First-principles data

formula & symmetry & functional & result \\
\hline
WTa$_{2}$ & P-3m1 & LDA & cell volume V (Z = 1) 49.44 Å³; volume per atom 16.48 Å³ \\
Ta$_{2}$Nb$_{2}$CN & P-3m1 & vdW-DF3-opt1 & volume of the unit cell 81.59 Å³; number of atoms in the cell 6 \\